Formula	Symmetry	Theory	Result
Fe2 Ni15 Y2	R-3m, #166	r²SCAN	yttrium 4d density of states at the Fermi energy per eV per yttrium atom 0.36; iron 3d density of states at the Fermi energy per eV per iron atom 0.69; nickel 3d density of states at the Fermi energy per eV per nickel atom 0.88
TaNbN2	Pc	r²SCAN	E_f -1.33 eV/atom